## Sr on ZnTe(001)
DFT (r2SCAN) results
interface energy E_int: -4.06 J/m2

## PdSi on Cd2SeTe(001)
DFT (r2SCAN) results
interface energy E_int: 0.484 J/m2

## film of TaV2 on GaN (10-10)
DFT (r2SCAN) results
interface energy E_int: -0.03 J/m2

## film of ZrIr3 on AlSb (001)
DFT (r2SCAN) results
interface energy E_int: 0.80 J/m2